Within PBEsol, tetragonal AuP2Si (P-4m2) is found to have a mean density of states in a window of roughly ±0.2 eV centred on E_F of 0.385 states/eV per atom, a Fermi velocity averaged over the Fermi surface of 4.416 10⁵ m/s, a G_H of 35.78 GPa, an aggregate Young's modulus Y (VRH) of 96.22 GPa, a single-crystal elastic constant C11 of 139.1 GPa and a single-crystal elastic constant C12 of 66.97 GPa. Within r²SCAN, tetragonal Pt8V (I4/mmm) (at 600 K) is found to have a heat-carrier mean free path (median) of 5.7 nm, a median v_g (heat carriers) of 1.8 km s⁻¹ and a median relaxation time of heat-carrying phonons of 2.7 ps.